First-principles data

Ag2ZnSnS4 (space group Pm, No. 6) / r²SCAN+rVV10 / volume of the unit cell (8 atoms) 163.8 Å³
Mn4N (space group Pm-3m, No. 221) / SevenNet-l3i5 (machine-learned potential) / volume of the conventional unit cell (Z = 1) 52.46 Å³ / volume per atom 10.49 Å³